Simulation summary

crystal; symmetry; functional; remark; result
Li3AgY4Se8; P-3m1; PBEsol; -; unit cell volume (Z = 1) 361.2 Å³
rock-salt PbSe; Fm-3m; r²SCAN; -; unit cell volume (8 atoms) 235.7 Å³
C4H11NO2Te; Pmn2_1; SevenNet-0+D3(BJ) (machine-learned potential); doubtful: it relaxed to a cell whose proportions differ from the given one's by over 8%; "unit cell volume (38 atoms) 351.3 Å³; volume per atom 9.245 Å³"
ordered Li2ZrSi0.5Ge0.5O5; P-4m2; PBE; -; "unit cell volume (18 atoms) 208.9 Å³; volume per atom 11.61 Å³"
Zn6STe5; P3m1; r²SCAN; -; unit cell volume (Z = 1) 324.4 Å³
C15 TaCr2; -; PBEsol; -; "unit cell volume 322.4 Å³; number of formula units Z 8; volume per atom 13.43 Å³"
Ba2MgZnGe2; P-4m2; SG4; -; "unit cell volume 158.1 Å³; number of formula units Z 1"
Ag4Cd2SiGeS8; Pm; PBEsol; -; "unit cell volume 350.2 Å³; number of formula units Z 1"
trigonal Se; P3_221; r²SCAN0; -; "unit cell volume 92.55 Å³; number of atoms in the cell 3"
BaYBi; I4/mmm; PBEsol; -; "unit cell volume (Z = 4) 433.5 Å³; volume per atom 36.13 Å³"
ScAlGa; I4/mmm; PET-OMat-S (machine-learned potential); -; "unit cell volume 222.7 Å³; number of formula units Z 4"
BaInO2Cl; P4mm; r²SCAN+rVV10; -; "unit cell volume 104.4 Å³; number of atoms in the cell 5"
TiAu2; Immm; r²SCAN; -; "unit cell volume 101.1 Å³; number of formula units Z 2; volume per atom 16.85 Å³"
Mn3SnC; Pm-3m; PBE; -; unit cell volume (5 atoms) 58.82 Å³
ordered FeIn0.25Al0.75; Pmmm; PBEsol; -; "unit cell volume (8 atoms) 99.01 Å³; volume per atom 12.38 Å³"
Pt2PdNiSi4; Pm; BLYP; -; "unit cell volume 125.0 Å³; number of formula units Z 1; volume per atom 15.62 Å³"